{"compound": "CuSrSF", "space_group": "P4/nmm", "method": "r2SCAN with HSE06 band edges", "p-type limit of EF − EV [eV]": -0.71, "n-type doping limit below the CBM [eV]": 1.87}
{"compound": "cadmium tin phosphide chalcopyrite", "method": "r2SCAN+rVV10 with HSE06 band edges", "p-type limit of EF − EV [eV]": 0.12, "n-type doping limit below the CBM [eV]": -0.30}
{"compound": "wolframite-type scandium tantalate", "method": "r2SCAN with HSE06 band edges", "p-type limit of EF − EV [eV]": 2.07, "n-type doping limit below the CBM [eV]": 0.71}
{"compound": "CuLa₃SiS₇", "space_group": "P6₃", "method": "r2SCAN with HSE06 band edges", "remark": "only lower bounds", "p-type limit of EF − EV [eV]": -0.05, "n-type doping limit below the CBM [eV]": 0.34}
{"compound": "lutetium oxide", "space_group": "Ia3̄", "method": "r2SCAN with HSE06 band edges", "p-type limit of EF − EV [eV]": 0.39, "n-type doping limit below the CBM [eV]": -0.25}
{"compound": "HgCu₂SiSe₂S₂", "space_group": "Fmm2", "method": "r2SCAN with HSE06 band edges", "p-type limit of EF − EV [eV]": 0.15, "n-type doping limit below the CBM [eV]": 0.44}
{"compound": "tetragonal yttrium fluorosulfide", "method": "r2SCAN with HSE06 band edges", "p-type limit of EF − EV [eV]": 0.08, "n-type doping limit below the CBM [eV]": -1.28}
{"compound": "SrGa2As2O7", "space_group": "R32", "method": "r2SCAN with HSE06 band edges", "remark": "The perfect crystal gains by a distortion that a defect or a carrier set off in another calculation, so it is probably unstable at 0 K, and these numbers are for the undistorted form", "p-type limit of EF − EV [eV]": 1.42, "n-type doping limit below the CBM [eV]": 1.64}
{"compound": "Al₁₀ZnO₁₆", "space_group": "R3m", "method": "r2SCAN with HSE06 band edges", "p-type limit of EF − EV [eV]": 2.49}
{"compound": "Cs₂Te₂", "space_group": "Pbam", "method": "r2SCAN+rVV10 with HSE06 band edges", "p-type limit of EF − EV [eV]": -0.74}
{"compound": "Bi₂CaBa₂", "space_group": "Cmc2₁", "method": "r2SCAN+rVV10 with HSE06 band edges", "p-type limit of EF − EV [eV]": 0.59, "n-type doping limit below the CBM [eV]": -0.30}
{"compound": "MgScGaO4", "space_group": "Imma", "method": "r2SCAN with HSE06 band edges", "p-type limit of EF − EV [eV]": 1.78, "n-type doping limit below the CBM [eV]": 1.17}
{"compound": "Zn₂Si₂SbAs₃", "space_group": "C2", "method": "r2SCAN with HSE06 band edges", "p-type limit of EF − EV [eV]": -0.36, "n-type doping limit below the CBM [eV]": 0.44}
{"compound": "10H-zinc sulfide", "method": "r2SCAN with HSE06 band edges", "p-type limit of EF − EV [eV]": -0.34, "n-type doping limit below the CBM [eV]": 0.17}
{"compound": "Zr₃Ba₄O₁₀", "space_group": "I4/mmm", "method": "r2SCAN with HSE06 band edges", "p-type limit of EF − EV [eV]": 1.00}